1. KLi2VCl6 [R-3]: r2SCAN+U+rVV10 hole eff. mass (ab plane) 3.6 m0
2. Ni5Sb(PO4)6 [R3]: r2SCAN+U hole eff. mass (ab plane) 21 m0
3. Tl2BaNbCl8 [P2/m]: r2SCAN+rVV10 m_h* along [10−1] 13 m0
4. Y3SbO3 [C2/m]: r²SCAN hole mass along the b-axis 0.12 m0, hole mass m_h at 14 degrees from [101] 2.3 m0, hole mass m_h at 7 degrees from [10−1] 8.0 m0
5. HgAsP [R3m]: r2SCAN+rVV10 hole eff. mass (ab plane) 4.1 m0, effective mass of holes in the c direction 0.11 m0
6. KCuHfSe2S [Cmcm]: r²SCAN hole effective mass along the a axis 0.25 m0, effective mass of holes in the c direction 0.91 m0, hole mass along the b-axis 6.3 m0
7. Fr2VS2 [Ibam]: r2SCAN+rVV10 effective mass of holes in the c direction 2.9 m0, hole effective mass along the a axis 16 m0, hole mass along the b-axis 24 m0
8. LaPdBr [P-3m1]: r2SCAN+rVV10 hole eff. mass (ab plane) 1.4 m0, effective mass of holes in the c direction 6.6 m0
9. CdC10N2H8Br2 [Cmmm]: r2SCAN+rVV10 effective mass of holes in the c direction 0.41 m0, hole mass along the b-axis 17 m0, hole effective mass along the a axis 26 m0
10. SrMg2TcN4 [Pmn21]: r²SCAN effective mass of holes in the c direction 3.8 m0, hole effective mass along the a axis 4.8 m0, hole mass along the b-axis 10 m0
11. potassium sulfide [P63/mmc]: r2SCAN+rVV10 hole eff. mass (ab plane) 1.7 m0, effective mass of holes in the c direction 0.47 m0
12. Ac(CN2)Cl [P21/m]: r²SCAN hole effective mass along the a axis 0.62 m0, hole mass along the b-axis 2.3 m0, out-of-plane hole effective mass (⊥ ab) 32 m0